Calculated properties

RbTbCdBr6 (P-31c) was studied in r2SCAN+rVV10 shifted to the HSE06 gap, where its RI (long-wavelength limit) equals 1.79, its clamped-ion dielectric permittivity ε(∞) equals 3.20, its optical constant n at 589 nm equals 1.83, its long-wavelength birefringence equals 0.018, its optical anisotropy Δn (589 nm) equals 0.023 and its Abbe number equals 28.